Calculated properties

CaB2C2 in I4/mcm | r2SCAN | heat of formation: -0.43 eV/atom
AgBiSCl2 in Cmcm | PBEsol | heat of formation: -0.64 eV/atom